| crystal | symmetry | theory | result |
|---|---|---|---|
| TlSbO2 | P2/c | r²SCAN | unit cell volume 169.3 Å³; number of atoms in the cell 8 |
| Ag5Sn2 | P-1 | r²SCAN | cell volume 135.9 Å³; number of atoms in the cell 7; volume per atom 19.42 Å³ |
| SrScIn | P4/nmm | r²SCAN | volume of the conventional unit cell (Z = 2) 194.2 Å³; volume per atom 32.37 Å³ |
| Mn4GaGe3 | R3 | MACE-MPA-0 (machine-learned potential) | cell volume (hexagonal axes, Z = 3) 328.2 Å³; volume per atom 13.67 Å³ |